Calculated properties

r2SCAN+rVV10 run on C16H20Cl2FeMnN6O2 in P-1 finished: electron occupation of the 3p subshell per chlorine atom = 5.7, DOS-weighted average of E − E_VBM over occupied Cl 3p states = -2.68 eV
r2SCAN+rVV10 run on TaMo3Se2S6 in Pmm2 finished: electron occupation of the 5d subshell per tantalum atom = 3.9, electron occupation of the 4d subshell per molybdenum atom = 5.2, occupied Mo 4d band center relative to the Fermi level = -2.98 eV, electron occupation of the 4p subshell per selenium atom = 4.1, occupied Se 4p band center relative to the Fermi level = -3.19 eV, electron occupation of the 3p subshell per sulfur atom = 4.3
r2SCAN+rVV10 run on CsPt2Se3 in R-3m finished: electron occupation of the 5p subshell per cesium atom = 6.0, DOS-weighted average of E − E_VBM over occupied Cs 5p states = -8.43 eV, electron occupation of the 5d subshell per platinum atom = 8.7, DOS-weighted average of E − E_VBM over occupied Pt 5d states = -2.51 eV, electron occupation of the 4p subshell per selenium atom = 4.5, DOS-weighted average of E − E_VBM over occupied Se 4p states = -2.99 eV
r2SCAN run on Sc2Pd2Al3 in C2/m finished: electron occupation of the 3d subshell per scandium atom = 1.7, occupied Sc 3d band center relative to the Fermi level = -1.91 eV, electron occupation of the 4d subshell per palladium atom = 9.3, occupied Pd 4d band center relative to the Fermi level = -4.09 eV, electron occupation of the 3p subshell per aluminum atom = 2.4, occupied Al 3p band center relative to the Fermi level = -3.13 eV